DFT results

We ran DFT-r2SCAN on ScRh5 (Cmmm) and found that its enthalpy of formation is -0.4 eV atom⁻¹.
We ran r²SCAN with the coupling to phonons on Ti4N5 (No. 87) and found that its γ (r2SCAN) is 9.39 mJ/(mol K²).
In experiments on WAl12 (Im-3), the density is 3.869 g/cm³ (X-ray). We ran DFT-r2SCAN on WAl12 (Im-3) and found that its ρ is 3.94 g/cc, its ΔE vs. competing phases is 18 meV/atom, its E_coh is 4.00 eV atom⁻¹ and its total DOS at the Fermi energy is 0.27 per eV per atom.
We ran revTPSS on ZrSc2Al9 (No. 164) and found that its enthalpy of formation is -0.5 eV atom⁻¹.
We ran DFT-r2SCAN on LiAc2RhO6 (C2/m) and found that its DOS at EF with SOC is 0.33 per eV per atom.
We ran r²SCAN+rVV10 shifted to the HSE06 gap on TlSb3F18 (No. 147) and found that its optical absorption edge at 1 μm⁻¹ (direct transitions only) is 5.16 eV, its theoretical offset of the absorption onset above the band gap is 0.23 eV, its optical absorption edge at 10 μm⁻¹ (direct transitions only) is 5.67 eV, its α_dir(589 nm) is 0.00 per μm and its ideal PCE at 0.5 μm absorber thickness (direct transitions only) is 0.0 %.
When Mg3Rh4Sn (No. 123) is calculated with DFT-r2SCAN, the K0 is 146 GPa.
We ran optB86b-vdW on TaGe (I41/amd) and found that its electronic density of states near the Fermi level (within about 0.2 eV) is 0.800 states/eV per atom and its mean carrier speed at the Fermi energy is 4.348 10⁵ m/s.
We ran r²SCAN+rVV10 on amorphous Si51C25H19O5 at 1.943 g/cm³ (remark: a learned potential made the glass) and found that its Young's modulus is 80.000 GPa, its average bond length d_avg is 2.013 angstrom, its ΔE_form is -0.004 eV atom⁻¹ and its pressure is -3.671 GPa.
When Ti2NiAl (I4/mmm) is calculated with DFT-r2SCAN, the optical reflectivity R at 450 nm is 53 %, the optical reflectivity R at 550 nm is 49 %, the optical reflectivity R at 633 nm is 49 % and the optical reflectivity R at 650 nm is 50 %.
When La2ScAlO6 (No. 14) (evaluated at temperature T = 600 K) is calculated with DFT-r2SCAN, the 100 × F_cubic/F_harmonic at classical thermal displacements is 17, the four-phonon share of heat-carrying phonon scattering in per cent is 13 and the wave-like tunneling share of κL in percent is 31.
When KGaGeSe4 (No. 82) is calculated with DFT-HSE06, the single-crystal elastic constant C44 is 10.91 GPa, the maximum phonon frequency at Γ (simulation cell) is 280.1 cm⁻¹, the polycrystalline Poisson's ratio ν (Hill average) is 0.262, the longitudinal acoustic velocity (polycrystalline average) is 2.995 km s⁻¹, the transverse elastic wave velocity in the polycrystal is 1.702 km s⁻¹ and the θD from the mean sound velocity is 180.5 K.
When Y8Sn3AsTe4 (No. 166) is calculated with r²SCAN+rVV10, the average atomic basin volume of yttrium from Bader analysis is 17.1 Å³, the average atomic basin volume of tin from Bader analysis is 41.5 Å³, the average atomic basin volume of arsenic from Bader analysis is 36.4 Å³ and the average atomic basin volume of tellurium from Bader analysis is 41.9 Å³.
When Ti5Fe4Ir (No. 123) is calculated with DFT-r2SCAN (remark: doubtful), the single-crystal elastic constant C13 is -1.80 GPa, the single-crystal elastic constant C33 is 159.7 GPa, the single-crystal elastic constant C44 is 58.62 GPa, the maximum local spin moment is 1.745 μB, the polycrystalline Poisson's ratio ν (Hill average) is 0.062 and the longitudinal acoustic velocity (polycrystalline average) is 4.437 km s⁻¹.
We ran HSE12s on CuSe (No. 59) (lattice fixed to that of CuTe) and found that its electronic density of states near the Fermi level (within about 0.2 eV) is 0.453 states/eV per atom.
When Ir on Al's site in amorphous Al2O3 (mean over sites) is calculated with DFT-r2SCAN (remark: the same calculation in HSE06 failed its lab check; a learned potential made the glass), the trap level Et − Ev (+1/+2) is 0.11 eV, the trap level Et − Ev (0/+1) is 1.33 eV, the trap level Et − Ev (-1/0) is 2.77 eV, the trap level Et − Ev (-2/-1) is 3.33 eV and the trap level Et − Ev (-2/0) is 3.05 eV.
When monoclinic InNbO4 is calculated with DD-r²SCANH with spin-orbit coupling, the theoretical E_gap is 5.5 eV.
When K6Si2O7 (No. 14) is calculated with DFT-r2SCAN, the √⟨u²⟩ per Cartesian component for K at 298 K is 0.127 angstrom, the √⟨u²⟩ per Cartesian component for Si at 298 K is 0.087 angstrom and the √⟨u²⟩ per Cartesian component for O at 298 K is 0.131 angstrom.
When Ba2GaNbO6 (Fm-3m) (+1.5% biaxial strain in the (111) plane) is calculated with r²SCAN+D3(BJ)-ATM, the minimum optical phonon frequency ω_min at the Γ point (imaginary modes negative) is 123.7 cm⁻¹, the average ε∞ is 4.725, the directionally averaged long-wavelength refractive index is 2.174 and the refractive index difference ne − no is -0.012.
When Ni2CuSi4 (R-3m) is calculated with DFT-r2SCAN, the density of electronic states at εF is 0.23 per eV per atom.
We ran r²SCAN+rVV10 and r²SCAN on BaLaAgTe2Se (No. 63) and found that its mean energy of the longitudinal polar phonons is 19 meV.
We ran r²SCAN shifted to the HSE06 gap on GaAs3O9 (No. 9) and found that its optical absorption edge at 1 μm⁻¹ (direct transitions only) is 5.16 eV, its theoretical offset of the absorption onset above the band gap is 0.55 eV, its optical absorption edge at 10 μm⁻¹ (direct transitions only) is 5.79 eV, its α_dir(589 nm) is 0.00 per μm and its ideal PCE at 0.5 μm absorber thickness (direct transitions only) is 0.0 %.
When Co(0001) on CaF2(110) (fluorite structure) is calculated with r²SCAN+rVV10 (remark: this method failed a lab check: a work of adhesion's change between two substrates), the interfacial work of separation is 0.530 J/m2, the adhesion work (no more than twice the surface energy of the metal) is 0.530 J/m2 and the contact angle θ is 142 degrees.
When In at the Sn position in Sn2O(SO4) (No. 114) (on the 8e position, fractional coordinates 0.02, 0.29, 0.76) is calculated with DFT-HSE06, the trap level Et − Ev (+1/+3) is 0.97 eV, the trap depth Ec − Et (+1/+3) is 3.62 eV, the trap level Et − Ev (-1/+1) is 1.89 eV and the trap depth Ec − Et (-1/+1) is 2.71 eV.
We ran DFT-r2SCAN on Ga2(HPO3)3·4H2O (No. 4) and found that its me* along b is 0.81 m_0, its electron effective mass in a direction tilted 4 degrees from the a axis is 0.95 m_0 and its electron m* at 4° relative to the a–b plane normal is 5.2 m_0.
We ran r²SCAN+rVV10 with HSE06 band edges on a Te vacancy in Rb2Te3 (No. 62) (4c position, (x, y, z) = (0.24, 0.25, 0.78), growth chemical potentials minimizing the defect's E_form) (remark: further charges may be stable) and found that its E_form (EF at midgap) is 0.71 eV.
We ran r²SCAN with HSE06 band edges on a Si vacancy in La3AgSiSe7 (No. 173) and found that its zero-phonon transition energy for hole capture by the q = -1 defect is 1.37 eV, its reorganisation energy λ for hole capture by a centre of charge -1 is 0.97 eV, its mean energy of the phonons coupled to hole capture by a centre of charge -1 is 6 meV, its lower-bound Huang-Rhys factor for capture of a hole by the defect with charge -1 is 175.3 and its classical NMP hole-capture barrier (initial charge state -1) is 0.04 eV.
We ran vdW-DF-cx on HRhS2 (Pmn21) (+2% biaxial strain in the (010) plane, other dimensions held) and found that its elastic strain energy is 7.147 meV/atom and its mean biaxial stress (tension positive) is 3.707 GPa.
We ran r²SCAN shifted to the HSE06 gap + spin-orbit coupling on CsPbBiI6 (No. 149) and found that its theoretical offset of the absorption onset above the band gap is 0.13 eV, its optical absorption edge at 10 μm⁻¹ (direct transitions only) is 2.57 eV, its α_dir(589 nm) is 0.00 per μm and its ideal PCE at 0.5 μm absorber thickness (direct transitions only) is 14.9 %.
When Yb2CuGe4O12 (No. 2) (evaluated at temperature T = 600 K) is calculated with DFT-r2SCAN, the κL along a in a single 100 nm grain is 1.8 W/(m·K), the κL along b in a single 100 nm grain is 2.0 W/(m·K) and the intragrain lattice thermal conductivity along c for a grain size of 100 nm is 1.9 W/(m·K).
When N 1s core electrons in wurtzite-derived Mg2SbN3 is calculated with DFT-HSE06, the binding energy EB (E_VBM = 0) is 394.08 eV.
When p-type transport in monoclinic ScOF (No. 14) is calculated with HSE06 + spin-orbit coupling, the Seebeck coefficient (1e+18 cm⁻³ doping, 300 K) is 742 μV/K, the Seebeck coefficient (1e+19 cm⁻³ doping, 300 K) is 544 μV/K, the Seebeck coefficient (1e+20 cm⁻³ doping, 300 K) is 347 μV/K and the Seebeck coefficient (1e+21 cm⁻³ doping, 300 K) is 162 μV/K.